Calculated properties

r2SCAN meta-GGA run on hexagonal LiAuGe₂ (P6̄m2) finished: calculated band-gap energy = 0.00 eV
r2SCAN meta-GGA run on tetragonal La₂YGa₂ (P4/mbm) (remark: metallic, and in good metals electrons carry most of the heat) finished: K/G = 1.82, longitudinal acoustic velocity = 3.97 km s⁻¹, shear sound velocity = 2.24 km s⁻¹, average sound velocity = 2.49 km s⁻¹, θ_D = 242 K, κ_min = 0.50 W m-1 K-1
r2SCAN meta-GGA run on trigonal CsYSnCl₆ (P312) (remark: doubtful) finished: electron effective mass = 2.33 m0
r2SCAN meta-GGA run on Cu2FeSiSe4 (I-42m) finished: V/N = 21.1 A^3/atom
r2SCAN meta-GGA run on rhombohedral NbV₂W₂ (R3̄m) finished: L* value = 81, CIELAB red-green coordinate a* = 0.00, CIELAB b* = 3, C* (CIELAB color) = 3
r2SCAN+rVV10 run on monoclinic NaPb₂YBr₈ (P2/m) finished: hole mass 17° off the ab-plane normal = 0.61 m0, m_h at 17° to [100] = 1.7 m0, hole eff. mass (b direction) = 11 m0
r2SCAN+rVV10 run on triclinic Ag₂AsPSe₄ (P1) finished: second-order elastic constant C45 = -8.0 GPa, second-order elastic constant C46 = 4.1 GPa, second-order elastic constant C56 = 3.8 GPa
vdW-DF2 run on InN (F-43m), -0.8% biaxial strain in the (001) plane finished: frequency of the lowest Γ-point optical mode (negative values denote imaginary frequencies) = 408.9 1/cm
r2SCAN meta-GGA run on hexagonal Hf₃Al₃C₅ (P6₃/mmc) finished: Hf 5d partial density of states at the Fermi level per eV per Hf atom = 0.18, Al 3p partial density of states at the Fermi level per eV per Al atom = 0.006, C 2p partial density of states at the Fermi level per eV per C atom = 0.043
HSEsol run on monoclinic Rh₂Co₅RuNi₄ (Cm) finished: total magnetic moment per atom = 1.44 μ_B/atom
r2SCAN meta-GGA run on AgAu5 (P-62m) finished: 400–700 nm absorption cross section per volume of a sphere in water in the small-particle limit = 32 μm²/μm³, 700–1350 nm absorption cross section per volume of a sphere in water in the small-particle limit = 0.98 μm²/μm³
DFT (PBEsol) run on ScAu5 (F-43m) finished: Poisson's ratio (Voigt–Reuss–Hill average) = 0.380, longitudinal wave speed c_L in a polycrystal = 3.606 km s⁻¹, aggregate shear-wave velocity V_S = 1.586 km s⁻¹, θ_D^el = 202.2 K
BLYP run on monoclinic Ir₈AgAu (P2/m) finished: calculated band-gap energy = 0.00 eV
r2SCAN meta-GGA run on ScPd4Cu (Cmmm) finished: density of states at the Fermi level = 0.31 per eV per atom
r2SCAN+U+rVV10 shifted to the HSE06 gap run on tetragonal Cs₂CrCl₅ (P4/mmm) finished: ordinary refractive index at 589 nm = 1.76, index of refraction along c at a wavelength of 589 nm = 1.78
an estimate of Ce³⁺'s light (r2SCAN+U ΔSCF and a learned potential's force constants, scaled to measurement) run on rhombohedral Ca₃Al₂O₆ (R3̄) (remark: in a strongly distorted host) finished: estimated E_em (Ce³⁺, 5d→4f) = 2.58 eV